GGA-PBEsol predicts that InAlS2 in R-3m has a unit cell volume (hexagonal axes, 12 atoms) of 238.0 Å³.

HSE06+D3 gives BiSb3S2Se2Te2 in Pm a unit cell volume of 289.2 Å³ and a number of atoms in the cell of 10.

r²SCAN predicts that SrHOF in P63mc has a unit cell volume (8 atoms) of 106.3 Å³ and a volume per atom of 13.28 Å³.

rVV10 predicts that GeSb2Te4 in R3m has a unit cell volume (hexagonal axes, Z = 3) of 688.4 Å³.

r²SCAN gives TlBiS2 (thallium bismuth sulfide) in Fd-3m a unit cell volume (64 atoms) of 1729 Å³ and a volume per atom of 27.01 Å³.

GFN1-xTB (tight binding) predicts that Si3C in P-3m1 has a unit cell volume (8 atoms) of 130.3 Å³.

MS2 predicts that CsB3O5 in P212121 has a unit cell volume (Z = 4) of 495.0 Å³ and a volume per atom of 13.75 Å³.

r²SCAN predicts that GaInRb2As2O in P1 has a unit cell volume (Z = 1) of 183.4 Å³.

rigid-ion Morse (force field) predicts that Sn3ZrO8 in I-42m has a unit cell volume (Z = 2) of 274.4 Å³.

r2SCAN+rVV10 gives Bi2Te2Cl in C2/m a unit cell volume (10 atoms) of 349.8 Å³.

HSE06+D3 gives CdAl4As4Se in R3m a unit cell volume (hexagonal axes) of 691.2 Å³ and a number of formula units Z of 3.

r²SCAN gives La5CO4 in Immm a unit cell volume (20 atoms) of 357.2 Å³.

MACE-MPA-0 (machine-learned potential) gives TiNiPt2AlGa in Amm2 a unit cell volume (Z = 2) of 172.7 Å³ and a volume per atom of 14.39 Å³.

PW91 predicts that diamond cubic metallic lead has a unit cell volume of 345.7 Å³, a number of atoms in the cell of 8 and a volume per atom of 43.21 Å³.

GGA-PBEsol predicts that RhWO4 in Cmmm has a unit cell volume of 129.3 Å³ and a number of atoms in the cell of 12.

HSE06 gives Au2CsP in Cmcm a unit cell volume (Z = 4) of 518.4 Å³.